First-principles data

formula, symmetry, functional, remark, total magnetic moment per formula unit [μB]
Ag3S4Ta, "P-43m, cubic", DFT-r2SCAN, -, 0.00
Co2Ge2U, "I4/mmm, tetragonal", DFT-HSE06, -, 5.46
BiCaCs, "P4/nmm, tetragonal", HSEsol, -, 0.00
InTe4Y5, "I4/m, tetragonal", r2SCAN+rVV10, -, 0.00
Cd6GeMg11Se30Zn12, "P1, triclinic", HSEsol, -, 0.00
NiRu3Sc4, "P4/mmm, tetragonal", DFT-r2SCAN, -, 0.00
CuO4VZn, "I212121, orthorhombic", r2SCAN+U+rVV10, -, 0.00
FeI2, "Ibam, orthorhombic", r2SCAN+rVV10, -, 0.00
Pd2Ti3, "P4/mmm, tetragonal", DFT-HSE06, -, 2.03
CaIO2Sb, "P21/m, monoclinic", r2SCANh, -, 0.00
AuIrNi6, "P4/mmm, tetragonal", DFT-PBEsol, another spin order may be lower, 3.07
BaLa2Ni2O7, "I4/mmm, tetragonal", PBE+U, other calculations of this phase find no net moment, 2.00